Computed values

compound, symmetry, theory, unit-cell volume (10 atoms) [Å³]
Zr2PbBaO6, P4/mmm, SevenNet-l3i5 (machine-learned potential), 151.8